Calculated properties

We ran DFT-PBEsol on Ca2NH (space group P-3m1, no. 164) and found that its unit cell volume (4 atoms) is 63.46 Å³ and its volume per atom is 15.87 Å³.
We ran DFT-PBEsol on Mg4Sn3S7 (space group Imm2, no. 44) and found that its unit cell volume is 572.0 Å³ and its number of atoms in the cell is 28.
We ran DFT (r2SCAN) on Ni2Rh5 (space group I4/mmm, no. 139) and found that its unit cell volume is 181.3 Å³ and its number of atoms in the cell is 14.
When CoSi (space group C2/m, no. 12) is calculated with DFT (r2SCAN), the unit cell volume (8 atoms) is 95.31 Å³.
When MgO (space group Fm-3m) is calculated with PET-OMAD-S (machine-learned potential), the unit cell volume is 75.07 Å³ and the number of formula units Z is 4.
We ran r2SCAN+D3 on brucite Mg(OH)2 (space group P-3m1) and found that its unit cell volume is 39.05 Å³ and its number of formula units Z is 1.
When GaAl2 (space group P-3m1, no. 164) is calculated with PET-OMAD-S (machine-learned potential), the unit cell volume is 49.38 Å³ and the number of atoms in the cell is 3.
When B3Al4P3As4 (space group R3m) is calculated with PET-OMAD-S (machine-learned potential), the unit cell volume (hexagonal axes, Z = 3) is 747.4 Å³ and the volume per atom is 17.79 Å³.
When TaNb2B2 (space group P4/mbm, no. 127) is calculated with PET-OMat-S (machine-learned potential), the unit cell volume is 128.3 Å³ and the number of atoms in the cell is 10.
We ran HSE06+D3 on FeSc2CrN4 (space group Fmmm) and found that its unit cell volume is 634.9 Å³ and its number of atoms in the cell is 64.
When Cd2Hg5Te7 (space group R3m) is calculated with MACE-MPA-0 (machine-learned potential), the unit cell volume (hexagonal axes) is 1553 Å³ and the number of formula units Z is 3.
We ran r2SCAN+rVV10 on Rb3AuSn4 (space group Pmmn, no. 59) and found that its unit cell volume (16 atoms) is 613.4 Å³.
When KGdS2 (space group R-3m) is calculated with DFT-PBE, the unit cell volume (hexagonal axes, 12 atoms) is 322.0 Å³.
We ran SevenNet-0 (machine-learned potential) on HfNb3Ga2N2 (space group P3m1) and found that its unit cell volume is 118.4 Å³ and its number of atoms in the cell is 8.
We ran DFT (r2SCAN) on MnPt4CoNi3 (space group Imm2, no. 44) and found that its unit cell volume (Z = 2) is 239.1 Å³.
We ran DFT (r2SCAN) on La2Ni4AlSi3 (space group P-4m2, no. 115) and found that its unit cell volume is 163.4 Å³, its number of atoms in the cell is 10 and its volume per atom is 16.34 Å³.